Computed values

| Formula | Symmetry | Case | Method | Remark | Result |
|---|---|---|---|---|---|
| tetragonal Rb2HfBr2Cl4 | I4/mmm | - | r²SCAN+rVV10 | - | electric field gradient Vzz at Cl 4.54 ×10²¹ V/m²; asymmetry parameter η of the Cl EFG tensor 0.07; magnitude of CQ(Cl) 8.96 MHz; highest zero-field quadrupole resonance frequency of the Cl nuclei 4.48 MHz |
| wurtzite ZnO | P63mc | lithium-on-zinc substitution neighboring a silicon-on-zinc substitution (Li_Zn–Si_Zn) | DFT-HSE06 | Li_Zn probably holds its hole too weakly here | Eb (positive = bound) for EF = Ev + Eg/2 1.10 eV; Eb (positive = bound) for n-type limit, EF = Ec 1.10 eV |
| cubic ErHg | Pm-3m | - | DFT-r2SCAN | - | number of electrons in occupied 5d states per Er atom 2.4; occupied Er 5d band centre relative to EF -2.32 eV; number of electrons in occupied 5d states per Hg atom 9.8; occupied Hg 5d band centre relative to EF -7.90 eV |
| orthorhombic Ti2Ga3Al3 | Pmmm | - | DFT-r2SCAN | - | formation energy per atom -0.4 eV/atom |
| orthorhombic LiY2Te3 | Immm | - | r²SCAN+rVV10 | - | interband ε2 at 0.5 eV 1.1; interband ε2 at 0.75 eV 0.67; interband ε2 at 1 eV 2.8; interband ε2 at 1.25 eV 1.6; interband ε2 at 1.5 eV 0.92; interband ε2 at 2 eV 0.98 |
| Ba3Pd2Sn4 | C2/m | - | DFT-r2SCAN | - | nearest-neighbour Pd–Sn distance 2.64 angstrom; nearest-neighbour Ba–Sn distance 3.61 angstrom |
| orthorhombic HfNbAs | Pnma | (101) surface plane | DFT-r2SCAN | - | γ_surf 2.0 J/m2 |
| monoclinic Ba2Mg2As3 | C2/m | - | r²SCAN+rVV10 | - | As–As nearest-neighbor distance 2.51 angstrom; nearest-neighbour Mg–As distance 2.61 angstrom; nearest-neighbour Ba–As distance 3.29 angstrom |
| Mg3HfNi4 | P4/mmm | - | DFT-r2SCAN | - | Fermi-level DOS including spin-orbit effects 0.42 per eV per atom; E_coh with spin-orbit coupling 3.87 eV/atom |
| triclinic AuSiF6 | P-1 | - | DFT-r2SCAN | - | C11 83.8 GPa; C12 8.4 GPa; C13 32.5 GPa; C22 35.0 GPa; C23 19.7 GPa; C33 63.7 GPa |
| orthorhombic Na2LiInP2 | Ibam | - | DFT-r2SCAN | - | calculated Eg 1.4 eV |
| tetragonal CaNi4Sn6 | I-42m | (001) surface plane, t_film = 4.7 Å | PET-OMat-S (machine-learned potential) | - | γ_surf 0.7 J/m2 |
| tetragonal Cu2NiInS4 | I-42m | - | DFT-r2SCAN | - | number of electrons in occupied 3d states per Cu atom 9.6; occupied Cu 3d band centre relative to EF -2.25 eV; number of electrons in occupied 3d states per Ni atom 8.5; occupied Ni 3d band centre relative to EF -2.72 eV; number of electrons in occupied 5s states per In atom 1.0; occupied In 5s band centre relative to EF -6.89 eV |
| YHfPd2 | P4/mmm | - | DFT-r2SCAN | - | L* 73; CIELAB red-green coordinate a* 6; colour coordinate b* 15; CIELAB chroma C* 16 |
| cubic MgTaOs2 | Fm-3m | - | DFT-r2SCAN | - | formation energy per atom -0.2 eV/atom |
| tetragonal Ti2FePdPt2Al2 | P-4m2 | - | DFT-r2SCAN | - | D(EF) 0.49 per eV per atom |
| monoclinic H4MnO2Cl2 | C2/m | - | DFT (LDA) | not the ground state | largest local spin magnetic moment μ_spin 4.788 μB |
| K3YbV2O8 | P-3m1 | - | DFT-r2SCAN | without LO-TO splitting | highest optical phonon frequency at Γ 965 cm^-1 |
| TlYSe2 | R-3m | - | HSE06+D3 | - | formation energy per atom -1.6 eV/atom |
| orthorhombic Mg5TeSe4 | Immm | - | DFT-PBEsol | - | polycrystalline shear wave velocity 3.057 km/s; Debye temperature from elastic constants 363.3 K |
| V2SnC MAX phase | P63/mmc | - | DFT-r2SCAN | the magnetic order is undecided | magnetic moment per atom 0.0 μ_B/atom |
| Ca2GaRhO6 | P21/c | - | DFT-r2SCAN | - | magnetic moment per atom 0.2 μ_B/atom |
| orthorhombic AgPdPtO4 | Imma | - | DFT-HSE06 | - | largest sphere-integrated Pd moment magnitude 0.55 μB; largest sphere-integrated O moment magnitude 0.15 μB |
| body-centered cubic vanadium (110) grown on tetragonal Sr4P2O (001), lattice match 2 | - | - | r²SCAN+rVV10 | this method failed a lab check: work of separation | interfacial work of separation 1.43 J/m2 |